Compound	Symmetry	System	Functional	Median phonon MFP for thermal transport [nm]	Median group velocity of heat-carrying phonons [km s⁻¹]	Median heat-carrier lifetime [ps]
AlVO3	P21/m	at 300 K	r²SCAN+U	62	4.3	12